DFT results

Y2S3 (R-3c, no. 167) was studied in r²SCAN+rVV10, where its cell volume (hexagonal axes) equals 754.8 Å³ and its number of formula units Z equals 6.

Within r²SCAN, MgRh2Te (P4/mmm, no. 123) is found to have a unit cell volume (Z = 1) of 64.56 Å³.